Calculated properties

Within SevenNet-l3i5 (machine-learned potential), Sn3Si2Ge4C3 (space group Cm) is found to have a conventional cell volume of 449.6 Å³ and a number of atoms in the cell of 24.

Mg3BeSeTe3 (space group Pmm2) was studied in r2SCAN-L, where its unit cell volume equals 228.6 Å³, its number of formula units Z equals 1 and its volume per atom equals 28.58 Å³.

Li5O2(OH) (space group P21/m) was studied in r²SCAN, where its cell volume V (18 atoms) equals 146.2 Å³.

Within SevenNet-l3i5 (machine-learned potential), Mg3W2N6 (space group I4/mmm) is found to have a unit cell volume (Z = 2) of 270.5 Å³ and a volume per atom of 12.29 Å³.